Calculated properties

| crystal | space group | functional | remark | net magnetic moment [μB per formula unit] |
|---|---|---|---|---|
| LaIrGe | P-6m2 | r2SCAN | - | 0.00 |
| Sr2Y2Fe4O11 | Cmmm | r2SCAN | - | 0.06 |
| Ta11PtSi24 | C2 | r2SCAN | - | 0.00 |
| K2UBr6 | Fm-3m | MS-PBEl | another spin order may be lower | 2.00 |
| RuFe2Al3 | P4/mmm | HSE06 | other calculations of this phase find no net moment | 4.62 |
| Tl2LiCrH6 | P-3m1 | CAM-B3LYP | another spin order may be lower | 3.0 |
| NbCo2Zn | Fm-3m | r2SCAN | - | 0.00 |
| GeSbTe3 | R3m | optB86b-vdW | - | 0.00 |
| Co3Pt2Al3 | R-3m | PBEsol | another spin order may be lower | 4.29 |
| Nd2Ta3Si4 | P2_1/c | r2SCAN | 4f moments left out | 0.00 |
| La3MnNi3 | Cmcm | PBE | - | 0.00 |
| Li4CuGa2SbS8 | P-42m | r2SCAN+rVV10 | - | 0.00 |
| CuNi2O3 | C2/m | r2SCAN | - | 0.34 |
| PdFe2CoNi8 | P4/mmm | revPBE | another spin order may be lower | 13.14 |
| La3Cu28GeO48 | Cm | r2SCAN+U | - | 1.00 |
| HfTa2Mn3 | P4/mmm | r2SCAN+rVV10 | - | 0.41 |
| LiSr2Ge6 | Amm2 | r2SCAN | - | 0.00 |
| HfNbCrN3 | C2/m | r2SCAN | not the ground state | 2.43 |
| LaCoPb | P4/nmm | PBEsol | another spin order may be lower | 0.86 |
| ZrNb3Re4 | Im-3m | r2SCAN | - | 0.00 |
| Hf2FeN | R3m | PBEsol | another spin order may be lower | 0.78 |
| DyAl | Pm-3m | BEEF-vdW | other calculations of this phase find no net moment | 4.65 |
| CdBeTe2 | P4_12_12 | r2SCAN+rVV10 | - | 0.00 |
| Ag2Cd5In4Se12 | I-4 | r2SCAN+rVV10 | - | 0.00 |
| LiReO4 | P63mc | r2SCANh | - | 0.00 |
| MnFeNi2B3 | Pnma | r2SCAN | - | 0.00 |
| PrFeGe2 | Cmcm | mBEEF | another spin order may be lower | 4.24 |
| MnPd8Al2 | Immm | r2SCAN | - | 4.58 |
| MnFe2Ni | I4/mmm | HSE06 | - | 9.95 |
| Sc2MgAl5 | P4/mmm | r2SCAN+rVV10 | - | 0.00 |
| K3PtHS2O6Cl2 | Cmc2_1 | r2SCAN | - | 0.00 |
| Ti2WFe9 | R3m | PBE | another spin order may be lower | 15.49 |